formula; space group; case; functional; remark; highest-frequency Γ mode without LO–TO splitting [cm^-1]
Sr4N2F5; Immm, orthorhombic; -; r2SCAN meta-GGA; "has imaginary modes; without LO-TO splitting"; 1230
La2Ti2O7; Cmc21; -; r2SCAN meta-GGA; "has imaginary modes; without LO-TO splitting"; 815
PdAs2O6; P-31m; -; r2SCAN meta-GGA; without LO-TO splitting; 749
AlAu5; P-62m, hexagonal; -; MACE-MPA-0 (machine-learned potential); without LO-TO splitting; 176
RhGeS; P21, monoclinic; -; r2SCAN meta-GGA; without LO-TO splitting; 398
LiY2AuO2Te2; P-4m2; +1.6% uniaxial strain along [100]; HSE06 hybrid DFT; without LO-TO splitting; 471
Sn2Pb2MgS5; Imm2, orthorhombic; -; GGA-PBEsol; without LO-TO splitting; 259
ordered Sc0.75Ga0.25N; Cmmm, orthorhombic; -1.5% biaxial strain in the (010) plane; r2SCAN meta-GGA; without LO-TO splitting; 701
K3Fr2Cl5; C2/m, monoclinic; -; r2SCAN meta-GGA; without LO-TO splitting; 187
WTe3Se8; R-3m, rhombohedral; at 1 GPa; r2SCAN+rVV10; without LO-TO splitting; 219
Cu2AgAsSe4; Pmn21, orthorhombic; on the lattice of AgCu2AsS4; r2SCAN meta-GGA; without LO-TO splitting; 225
Al4Sc3YSi4; Cm, monoclinic; -; SevenNet-0 (machine-learned potential); without LO-TO splitting; 329
CdCsPO4; P21, monoclinic; -; r2SCAN meta-GGA; without LO-TO splitting; 1077
CuPdSrGe2; I-4m2, tetragonal; at 4 GPa; PET-OMAD-S (machine-learned potential); without LO-TO splitting; 231
HoHO; F-43m; -; r2SCAN meta-GGA; without LO-TO splitting; 1119
NbRuIrCo; Pmmm; -; optB88-vdW; without LO-TO splitting; 203
ZnHg3SeTe3; Pmm2, orthorhombic; +2.4% biaxial strain in the (001) plane, other dimensions held; GGA-PBEsol; without LO-TO splitting; 165
Al5Ag2; C2/m, monoclinic; -; GGA-PBEsol; without LO-TO splitting; 288
RhBaAsO6; P312, trigonal; -; r2SCAN meta-GGA; without LO-TO splitting; 699
PbSi2CGe2; P3m1, trigonal; +1% biaxial strain in the (11-20) plane; PET-OMat-S (machine-learned potential); without LO-TO splitting; 696
ordered Hf0.5Ti0.5Al; P4/mmm, tetragonal; +1.5% shear strain between [001] and [110]; GGA-PBEsol; without LO-TO splitting; 313
Al3InSe2Te4; Imm2, orthorhombic; -; PET-OMat-S (machine-learned potential); without LO-TO splitting; 247
PbCsI3; Cmcm, orthorhombic; -; r2SCAN meta-GGA; without LO-TO splitting; 106
Al3GaP3Sb; Cm, monoclinic; -3% uniaxial strain along [010], other dimensions held; HISS; without LO-TO splitting; 452